Simulation summary

| compound | space group | method | cell volume [Å³] | number of formula units Z |
|---|---|---|---|---|
| Cd2Si2PSbAs2 | C2 | DFT-LDA | 381.0 | 2 |